Compound  Symmetry  Method  Result
Rb2Ag2NpTe4  C2/m  r2SCAN+rVV10  shortest Ag–Te bond length 2.81 Å; shortest Np–Te bond length 3.06 Å; shortest Rb–Te bond length 3.62 Å
Fe₃V₂W(PO₄)₆  R3  r2SCAN+U  shortest P–O bond length 1.50 Å; shortest Fe–O bond length 1.92 Å; shortest W–O bond length 1.92 Å; shortest V–O bond length 2.15 Å
Cs₂NiVSe₄  C2/c  r2SCAN+rVV10  shortest V–Se bond length 2.30 Å; shortest Ni–Se bond length 2.34 Å; shortest Cs–Se bond length 3.54 Å
LuIn₂Sn  P4/mmm  r²SCAN  In–In nearest-neighbor distance 3.18 Å; shortest Lu–Sn bond length 3.18 Å
Na₃Ag₅Cl₈  R3̄m  r²SCAN  shortest Ag–Cl bond length 2.78 Å; shortest Na–Cl bond length 2.79 Å
Dion–Jacobson perovskite RbSr₂Nb₃O₁₀  -  r²SCAN  shortest Nb–O bond length 1.76 Å; shortest Sr–O bond length 2.62 Å; shortest Rb–O bond length 3.16 Å
CsLiHg2Br6  R-3  r2SCAN+rVV10  shortest Li–Br bond length 2.74 Å; shortest Hg–Br bond length 2.81 Å; shortest Cs–Br bond length 3.60 Å
Sc₃Rh₇P₄  C2/m  r²SCAN  shortest Rh–P bond length 2.26 Å; shortest Sc–P bond length 2.74 Å; shortest Sc–Rh bond length 2.79 Å